Formula; Space group; Case; Method; Result
AuAsTe(010); P-1, no. 2; 10.7 Å film; GGA-PBEsol; "mean distance to the nearest neighbour 2.569 Å; distance between the film's outermost nuclei 9.360 Å; shortest distance between two atoms 2.516 Å"
BeZnGe₂As₄; I-4, no. 82; point defect Al_Be; DD-RSH-CAM; "transition level above valence band (+1/0) 1.32 eV; transition level below conduction band (+1/0) 0.02 eV"
CuPt-ordered In₂AsP; -; holes; HSE06 with spin–orbit coupling; "highest power factor over relaxation time (300 K) 8.1 ×10¹⁰ W/(m K² s); highest power factor over relaxation time (600 K) 27 ×10¹⁰ W/(m K² s); highest power factor over relaxation time (900 K) 51 ×10¹⁰ W/(m K² s)"
Tl₄Pa₃NbO₁₂; Im-3m, no. 229; -; r2SCAN meta-GGA; formation energy -2.76 eV per atom